We ran HSE06 on a F interstitial in rutile TiO$_2$ and found that its E(+/−) - E$_{VBM}$ is 1.96 eV and its E$_{CBM}$ - E(+/−) is 1.44 eV.